RuIn3 (space group P42/mnm) was studied in r2SCAN, where its energy of formation equals -0.24 eV per atom. cubic LiMgRhH6 (space group F-43m) was studied in PBEsol, where its energy of formation equals -0.42 eV per atom. monoclinic ZrSnPtS6 (space group Cm) was studied in HSE06+D3(BJ), where its energy of formation equals -0.97 eV per atom. K2N2SO5 (space group Pnma) was studied in r2SCAN, where its energy of formation equals -1.17 eV per atom. cubic TaRhGe (space group F-43m) was studied in r2SCAN, where its energy of formation equals -0.62 eV per atom. tetragonal SrAl2Se4 (space group I422) was studied in r2SCAN, where its energy of formation equals -1.47 eV per atom. monoclinic Eu2MgNpO6 (space group C2/m) was studied in r²SCAN+U, where its energy of formation equals -3.26 eV per atom. Within MACE-MPA-0 (machine-learned potential), VPt (space group P4/mmm) is found to have an energy of formation of -0.56 eV per atom. Within r2SCAN, Ba2Sr3Al5Sn (space group P-6m2) is found to have an energy of formation of -0.44 eV per atom. tetragonal Ga2PoS4 (space group I4/m) was studied in r2SCAN, where its energy of formation equals -0.61 eV per atom. rhombohedral HgCo(CO3)2 (space group R-3) was studied in r²SCAN+U, where its energy of formation equals -1.32 eV per atom. hexagonal VWIr6 (space group P-6m2) was studied in r2SCAN, where its energy of formation equals -0.47 eV per atom.